- Ra₂NpCmO₆ [C2/m]: r2SCAN shifted to the HSE06 gap long-wavelength limit of the optical refractive index n∞ 2.06, high-frequency dielectric constant 4.23, real refractive index (589 nm) 2.11, Δn(λ → ∞) 0.057, optical anisotropy Δn (589 nm) 0.074, νd 26
- SrK₆Cl₈ [Fm3̄m]: r2SCAN+rVV10 shifted to the HSE06 gap long-wavelength limit of the optical refractive index n∞ 1.53, high-frequency dielectric constant 2.35, real refractive index (589 nm) 1.55, νd 50, optical absorption edge at 1 μm⁻¹ (direct transitions only) 6.70 eV, calculated absorption edge offset above Eg 0.01 eV
- Y7RhBr12 [R-3]: r2SCAN+rVV10 shifted to the HSE06 gap long-wavelength limit of the optical refractive index n∞ 3.04, high-frequency dielectric constant 9.26, real refractive index (589 nm) 2.03, Δn(λ → ∞) 0.742, optical anisotropy Δn (589 nm) 0.322, optical absorption edge at 1 μm⁻¹ (direct transitions only) 0.51 eV
- lithium yttrium molybdate [P1̄]: r2SCAN shifted to the HSE06 gap long-wavelength limit of the optical refractive index n∞ 2.06, high-frequency dielectric constant 4.23, real refractive index (589 nm) 2.11, Δn(λ → ∞) 0.019, optical anisotropy Δn (589 nm) 0.020, νd 28
- GdLaCl₃ [C2/m]: r2SCAN+rVV10 shifted to the HSE06 gap long-wavelength limit of the optical refractive index n∞ 2.88, high-frequency dielectric constant 8.31, real refractive index (589 nm) 2.32, Δn(λ → ∞) 0.169, optical anisotropy Δn (589 nm) 0.747, optical absorption edge at 1 μm⁻¹ (direct transitions only) 0.92 eV
- CrCs₃F₇ [Pbam]: r2SCAN+U shifted to the HSE06 gap long-wavelength limit of the optical refractive index n∞ 1.56, high-frequency dielectric constant 2.45, real refractive index (589 nm) 1.58, Δn(λ → ∞) 0.006, optical anisotropy Δn (589 nm) 0.006, optical absorption edge at 1 μm⁻¹ (direct transitions only) 4.80 eV
- C₁₂H₂₄N₂O₂ [P2₁/c]: r2SCAN+rVV10 shifted to the HSE06 gap long-wavelength limit of the optical refractive index n∞ 1.61, high-frequency dielectric constant 2.59, real refractive index (589 nm) 1.62, Δn(λ → ∞) 0.021, optical anisotropy Δn (589 nm) 0.023, νd 69
- PuMnF₆ [Fm3̄m]: r2SCAN+U shifted to the HSE06 gap long-wavelength limit of the optical refractive index n∞ 1.65, high-frequency dielectric constant 2.71, real refractive index (589 nm) 1.76, optical absorption edge at 1 μm⁻¹ (direct transitions only) 3.31 eV, calculated absorption edge offset above Eg 0.63 eV, optical absorption edge at 10 μm⁻¹ (direct transitions only) 3.36 eV
- OsRbO₄F [C2/m]: r2SCAN shifted to the HSE06 gap long-wavelength limit of the optical refractive index n∞ 1.72, high-frequency dielectric constant 2.95, real refractive index (589 nm) 1.77, Δn(λ → ∞) 0.024, optical anisotropy Δn (589 nm) 0.024, νd 18
- Mg₃Ba₂H₁₀ [C2/m]: r2SCAN shifted to the HSE06 gap long-wavelength limit of the optical refractive index n∞ 1.96, high-frequency dielectric constant 3.85, real refractive index (589 nm) 2.03, Δn(λ → ∞) 0.015, optical anisotropy Δn (589 nm) 0.018, νd 20
- Hg₂BiCsS₄ [I222]: r2SCAN shifted to the HSE06 gap with spin–orbit coupling long-wavelength limit of the optical refractive index n∞ 2.55, high-frequency dielectric constant 6.50, real refractive index (589 nm) 3.11, Δn(λ → ∞) 0.442, optical anisotropy Δn (589 nm) 0.686, optical absorption edge at 1 μm⁻¹ (direct transitions only) 1.85 eV
- C₁₀H₈Cl₂N₂OSV [P1̄]: r2SCAN+rVV10 shifted to the HSE06 gap long-wavelength limit of the optical refractive index n∞ 1.81, high-frequency dielectric constant 3.28, real refractive index (589 nm) 1.86, Δn(λ → ∞) 0.157, optical anisotropy Δn (589 nm) 0.164, νd 25
- K3MoF6 [Fm-3m]: r2SCAN+U shifted to the HSE06 gap long-wavelength limit of the optical refractive index n∞ 1.46, high-frequency dielectric constant 2.13, real refractive index (589 nm) 1.47, νd 66, optical absorption edge at 1 μm⁻¹ (direct transitions only) 7.23 eV, calculated absorption edge offset above Eg 3.73 eV
- PbNaK₂F₈ [P2/m]: r2SCAN shifted to the HSE06 gap long-wavelength limit of the optical refractive index n∞ 1.47, high-frequency dielectric constant 2.17, real refractive index (589 nm) 1.49, Δn(λ → ∞) 0.124, optical anisotropy Δn (589 nm) 0.142, νd 36
- PuPbCs₂O₆ [C2/m]: r2SCAN shifted to the HSE06 gap long-wavelength limit of the optical refractive index n∞ 2.46, high-frequency dielectric constant 6.04, real refractive index (589 nm) 2.88, Δn(λ → ∞) 0.129, optical anisotropy Δn (589 nm) 0.359, optical absorption edge at 1 μm⁻¹ (direct transitions only) 1.69 eV
- Ga₂ZnSeS₃ [P1]: r2SCAN shifted to the HSE06 gap long-wavelength limit of the optical refractive index n∞ 2.40, high-frequency dielectric constant 5.74, real refractive index (589 nm) 2.51, Δn(λ → ∞) 0.015, optical anisotropy Δn (589 nm) 0.019, νd 15
- BeNaB₃O₆ [Pna2₁]: r2SCAN shifted to the HSE06 gap long-wavelength limit of the optical refractive index n∞ 1.53, high-frequency dielectric constant 2.33, real refractive index (589 nm) 1.54, Δn(λ → ∞) 0.068, optical anisotropy Δn (589 nm) 0.070, νd 76
- Ba₃GeS₅ [I4/mcm]: r2SCAN+rVV10 shifted to the HSE06 gap long-wavelength limit of the optical refractive index n∞ 2.25, high-frequency dielectric constant 5.06, real refractive index (589 nm) 2.35, Δn(λ → ∞) 0.019, optical anisotropy Δn (589 nm) 0.022, optical absorption edge at 1 μm⁻¹ (direct transitions only) 3.41 eV
- CoCu₂Sr₂O₂S₂ [I4/mmm]: r2SCAN shifted to the HSE06 gap long-wavelength limit of the optical refractive index n∞ 2.39, high-frequency dielectric constant 5.72, real refractive index (589 nm) 2.53, Δn(λ → ∞) 0.009, optical anisotropy Δn (589 nm) 0.009, optical absorption edge at 1 μm⁻¹ (direct transitions only) 2.72 eV
- Na₂KCsSe₂ [P4mm]: r2SCAN+rVV10 shifted to the HSE06 gap long-wavelength limit of the optical refractive index n∞ 1.96, high-frequency dielectric constant 3.83, real refractive index (589 nm) 2.06, Δn(λ → ∞) 0.024, optical anisotropy Δn (589 nm) 0.027, νd 12
- LaPbRbCl₆ [P3̄1c]: r2SCAN+rVV10 shifted to the HSE06 gap long-wavelength limit of the optical refractive index n∞ 1.71, high-frequency dielectric constant 2.93, real refractive index (589 nm) 1.74, Δn(λ → ∞) 0.044, optical anisotropy Δn (589 nm) 0.048, νd 34
- Ta₃PuTl₂O₁₂ [R3̄m]: r2SCAN shifted to the HSE06 gap long-wavelength limit of the optical refractive index n∞ 2.25, high-frequency dielectric constant 5.05, real refractive index (589 nm) 2.40, Δn(λ → ∞) 0.028, optical anisotropy Δn (589 nm) 0.056, optical absorption edge at 1 μm⁻¹ (direct transitions only) 2.80 eV
- C₁₂H₂₈Cl₂CuN₄O₁₀ [P1̄]: r2SCAN+rVV10 shifted to the HSE06 gap long-wavelength limit of the optical refractive index n∞ 1.62, high-frequency dielectric constant 2.63, real refractive index (589 nm) 1.64, Δn(λ → ∞) 0.030, optical anisotropy Δn (589 nm) 0.035, νd 62
- PdSrF₆ [R3̄]: r2SCAN shifted to the HSE06 gap long-wavelength limit of the optical refractive index n∞ 1.63, high-frequency dielectric constant 2.66, real refractive index (589 nm) 1.66, Δn(λ → ∞) 0.018, optical anisotropy Δn (589 nm) 0.020, νd 33
- C₁₂H₁₅BN₂ [P2₁/m]: r2SCAN+rVV10 shifted to the HSE06 gap long-wavelength limit of the optical refractive index n∞ 1.76, high-frequency dielectric constant 3.09, real refractive index (589 nm) 1.80, Δn(λ → ∞) 0.319, optical anisotropy Δn (589 nm) 0.358, νd 24
- rubidium tetrachloromanganate(II) [I4/mmm]: r2SCAN+U+rVV10 shifted to the HSE06 gap long-wavelength limit of the optical refractive index n∞ 1.66, high-frequency dielectric constant 2.76, real refractive index (589 nm) 1.68, Δn(λ → ∞) 0.006, optical anisotropy Δn (589 nm) 0.008, νd 43 [lab value: electronic permittivity 3.2 (K2NiF4 type, along c, 300 K, far-infrared reflectivity)]
- BP₂H₅ [P1]: r2SCAN+rVV10 shifted to the HSE06 gap long-wavelength limit of the optical refractive index n∞ 1.99, high-frequency dielectric constant 3.94, real refractive index (589 nm) 2.05, Δn(λ → ∞) 0.210, optical anisotropy Δn (589 nm) 0.248, νd 23
- RuRbS₂ [C2/c]: r2SCAN+rVV10 shifted to the HSE06 gap long-wavelength limit of the optical refractive index n∞ 3.21, high-frequency dielectric constant 10.3, real refractive index (589 nm) 2.61, Δn(λ → ∞) 1.159, optical anisotropy Δn (589 nm) 1.343, optical absorption edge at 1 μm⁻¹ (direct transitions only) 1.14 eV
- BPSe4 [P222]: r2SCAN+rVV10 shifted to the HSE06 gap long-wavelength limit of the optical refractive index n∞ 2.56, high-frequency dielectric constant 6.53, real refractive index (589 nm) 2.80, Δn(λ → ∞) 0.157, optical anisotropy Δn (589 nm) 0.125, optical absorption edge at 1 μm⁻¹ (direct transitions only) 2.47 eV
- CrSiS₃ [R3̄]: r2SCAN+rVV10 shifted to the HSE06 gap long-wavelength limit of the optical refractive index n∞ 2.72, high-frequency dielectric constant 7.38, real refractive index (589 nm) 2.99, Δn(λ → ∞) 0.294, optical anisotropy Δn (589 nm) 0.395, optical absorption edge at 1 μm⁻¹ (direct transitions only) 2.53 eV
- Na3Ac2BiS6 [C2/m]: r2SCAN+rVV10 shifted to the HSE06 gap long-wavelength limit of the optical refractive index n∞ 2.38, high-frequency dielectric constant 5.67, real refractive index (589 nm) 2.53, Δn(λ → ∞) 0.120, optical anisotropy Δn (589 nm) 0.147, νd 12
- ThPdBaSe₃ [Cmcm]: r2SCAN+rVV10 shifted to the HSE06 gap long-wavelength limit of the optical refractive index n∞ 2.84, high-frequency dielectric constant 8.08, real refractive index (589 nm) 3.28, Δn(λ → ∞) 0.185, optical anisotropy Δn (589 nm) 0.141, optical absorption edge at 1 μm⁻¹ (direct transitions only) 1.85 eV